r²SCAN+rVV10 gives Li2SnSiS4 (101) [#121] a surface ionization energy of 5.39 eV. r2SCAN meta-GGA gives Sr4Nb2O9 (10-10) [#176] (terminated by 2 Sr (out of Sr2Nb2) over 2 O, O, O, 2 Nb (out of Sr2Nb2) and 2 O, from the bulk band edges) a surface ionization energy of 4.21 eV.